Within r²SCAN+rVV10, Cs1 Cu1 Hf1 Se3 in Cmcm, orthorhombic is found to have a density of 6.51 g/cc, a decomposition energy (negative if stable) of -28 meV atom⁻¹ and a cohesive energy of the solid of 4.60 eV/atom.
LiSGaF (LiSrGaF6) in P-31c was studied in r²SCAN+rVV10, where its density equals 3.95 g/cc, its decomposition energy (negative if stable) equals 0 meV atom⁻¹ and its cohesive energy of the solid equals 4.80 eV/atom.
Within r²SCAN+rVV10, Ac1 In1 La2 in P4/mmm, tetragonal is found to have a density of 7.63 g/cc, a decomposition energy (negative if stable) of 27 meV atom⁻¹, a cohesive energy of the solid of 4.09 eV/atom and a density of states at the Fermi energy of 1.04 per eV per atom.
Experiment gives CdGeO3 (diopside type, C2/c) a density of 5.7 g/cm³ (direct density measurement). CdGeO3 ilmenite was studied in DFT (r2SCAN), where its density equals 6.83 g/cc, its decomposition energy (negative if stable) equals 10 meV atom⁻¹ and its cohesive energy of the solid equals 4.33 eV/atom.